Simulation summary

MnF4 in I41md by r2SCAN+SOC => magnetic anisotropy constant 0.22 MJ/m³, magnetic anisotropy energy 0.078 meV per magnetic atom, magnetic anisotropy field 0.89 T, magnetic hardness parameter 0.85, bound on the energy product 75 kJ/m³, spin magnetisation 0.61 T
Mn(CO3)(SO4) in P2_1/m, monoclinic by r2SCAN+SOC => magnetic anisotropy constant 0.27 MJ/m³, magnetic anisotropy energy 0.20 meV per magnetic atom
NaBaCrCl6 in P312, trigonal by r2SCAN+SOC => magnetic anisotropy constant 0.0032 MJ/m³, magnetic anisotropy energy 0.0049 meV per magnetic atom
TiFeIr4Zn2 in P4/mmm, tetragonal by r2SCAN+SOC => magnetic anisotropy constant -5.98 MJ/m³, magnetic anisotropy energy -4.1 meV per magnetic atom, spin magnetisation 0.46 T
Li4PbMnO6 in C2 by r2SCAN+SOC => magnetic anisotropy constant 0.075 MJ/m³, magnetic anisotropy energy 0.054 meV per magnetic atom
ZrFeZn4 in F-43m by r2SCAN+SOC => magnetic anisotropy constant 0.084 MJ/m³
TiFeCo2Ir2Ga2 in P-4m2, tetragonal by r2SCAN+SOC => magnetic anisotropy constant -2.25 MJ/m³, magnetic anisotropy energy -0.49 meV per magnetic atom, spin magnetisation 0.66 T
MgCo8 in I4/mmm, tetragonal by r2SCAN+SOC => magnetic anisotropy constant 0.088 MJ/m³, magnetic anisotropy energy 0.0070 meV per magnetic atom, magnetic anisotropy field 0.14 T, magnetic hardness parameter 0.21, bound on the energy product 160 kJ/m³, spin magnetisation 1.59 T
RbCdVCl6 in C2, monoclinic by r2SCAN+SOC => magnetic anisotropy constant 0.0008 MJ/m³, magnetic anisotropy energy 0.0013 meV per magnetic atom
Nb2CoPt9 in P4/mmm by r2SCAN+SOC => magnetic anisotropy constant 0.48 MJ/m³, magnetic anisotropy energy 0.55 meV per magnetic atom
CrCo2ZnC in P4/mmm, tetragonal by r2SCAN+SOC => magnetic anisotropy constant -1.25 MJ/m³, magnetic anisotropy energy -0.14 meV per magnetic atom, spin magnetisation 0.95 T
Co6RhIr in P-6m2, hexagonal by r2SCAN+SOC => magnetic anisotropy constant 2.26 MJ/m³, magnetic anisotropy energy 0.22 meV per magnetic atom, magnetic anisotropy field 3.5 T, magnetic hardness parameter 1.04, bound on the energy product 520 kJ/m³, spin magnetisation 1.62 T
BaSr2VF8 in P2/m, monoclinic by r2SCAN+SOC => magnetic anisotropy constant 0.054 MJ/m³, magnetic anisotropy energy 0.064 meV per magnetic atom
Fe3PtAs4 in Pm, monoclinic by r2SCAN+SOC => magnetic anisotropy constant 1.20 MJ/m³, magnetic anisotropy energy 0.31 meV per magnetic atom, magnetic anisotropy field 14 T, magnetic hardness parameter 5.85, bound on the energy product 9 kJ/m³, spin magnetisation 0.21 T
Co4Rh5 in I4/mmm, tetragonal by r2SCAN+SOC => magnetic anisotropy constant -1.05 MJ/m³, magnetic anisotropy energy -0.19 meV per magnetic atom, spin magnetisation 1.23 T
NaCrSnSe4 in Pm, monoclinic by r2SCAN+SOC => magnetic anisotropy constant 0.066 MJ/m³, magnetic anisotropy energy 0.072 meV per magnetic atom
CsMnInCl6 in P312, trigonal by r2SCAN+SOC => magnetic anisotropy constant 0.0085 MJ/m³, magnetic anisotropy energy 0.015 meV per magnetic atom, spin magnetisation 0.20 T
VCo2Pt2 in Cmcm, orthorhombic by r2SCAN+SOC => magnetic anisotropy constant 7.14 MJ/m³, magnetic anisotropy energy 0.98 meV per magnetic atom, magnetic anisotropy field 45 T, magnetic hardness parameter 7.54, bound on the energy product 31 kJ/m³, spin magnetisation 0.40 T
CoO2 (cobalt(IV) oxide) in C2/m, monoclinic by r2SCAN+SOC => magnetic anisotropy constant 0.62 MJ/m³, magnetic anisotropy energy 0.12 meV per magnetic atom
CaMnCuC in P4/nmm by r2SCAN+SOC => magnetic anisotropy constant 1.13 MJ/m³, magnetic anisotropy energy 0.42 meV per magnetic atom, magnetic anisotropy field 7.1 T, magnetic hardness parameter 2.99, bound on the energy product 32 kJ/m³, spin magnetisation 0.40 T
ordered Cs2K0.5Li0.5FeF6 in R-3m, rhombohedral by r2SCAN+SOC => magnetic anisotropy constant -0.045 MJ/m³, magnetic anisotropy energy -0.050 meV per magnetic atom
Hf2NbFe8Al in R3m, rhombohedral by r2SCAN+SOC => magnetic anisotropy constant 0.90 MJ/m³, magnetic anisotropy energy 0.12 meV per magnetic atom, magnetic hardness parameter 1.00, bound on the energy product 226 kJ/m³, spin magnetisation 1.07 T
AgCu2O2(SO4)2 in C2/m, monoclinic by r2SCAN+SOC => magnetic anisotropy constant 0.010 MJ/m³, magnetic anisotropy energy 0.0057 meV per magnetic atom, spin magnetisation 0.07 T
Fe2Rh3Pd in P4/mmm, tetragonal by r2SCAN+SOC => magnetic anisotropy constant -0.17 MJ/m³, magnetic anisotropy energy -0.045 meV per magnetic atom, spin magnetisation 1.43 T
VCo2Ni in P4/mmm, tetragonal by r2SCAN+SOC => magnetic anisotropy constant -0.42 MJ/m³, magnetic anisotropy energy -0.038 meV per magnetic atom, spin magnetisation 0.24 T
TiCoIrAl in F-43m by r2SCAN+SOC => magnetic anisotropy constant 0.93 MJ/m³, magnetic anisotropy energy 0.31 meV per magnetic atom
Ca3Ni8Pt in R-3m by r2SCAN+SOC => magnetic anisotropy constant 0.59 MJ/m³, magnetic anisotropy energy 0.081 meV per magnetic atom, magnetic anisotropy field 7.2 T, magnetic hardness parameter 4.18, spin magnetisation 0.21 T
MnGa in I4/mmm, tetragonal by r2SCAN+SOC => magnetic anisotropy constant -1.12 MJ/m³, magnetic anisotropy energy -0.22 meV per magnetic atom [experimental value: MnGa (L1_0, P4/mmm): magnetic anisotropy constant = 2.17 MJ/m³ (perpendicular anisotropy, highest reported value)]
LaMnPt2 in R-3m, rhombohedral by r2SCAN+SOC => magnetic anisotropy constant 1.08 MJ/m³, magnetic anisotropy energy 0.57 meV per magnetic atom
CoPd3 in R-3m by r2SCAN+SOC => magnetic anisotropy constant 3.00 MJ/m³, magnetic anisotropy field 12 T, magnetic hardness parameter 3.13, bound on the energy product 76 kJ/m³, spin magnetisation 0.62 T [experimental value: Co0.25Pd0.75 (alloy, Fm-3m): magnetic anisotropy constant = 0.07 MJ/m³ (perpendicular film anisotropy Ku = MsHk/2, 50 nm sputtered film on MgO seed, nominal composition, approximate); CoPd3 (phase not stated): saturation moment per atom = 0.85 μB (extrapolated to 0 K and infinite field, magnetic induction)]
MnTiTeO6 in P-31c, trigonal by r2SCAN+SOC => magnetic anisotropy constant -0.15 MJ/m³, magnetic anisotropy energy -0.099 meV per magnetic atom
CaCr4C4 in I4/m, tetragonal by r2SCAN+SOC => magnetic anisotropy constant -0.49 MJ/m³, magnetic anisotropy energy -0.074 meV per magnetic atom, spin magnetisation 0.36 T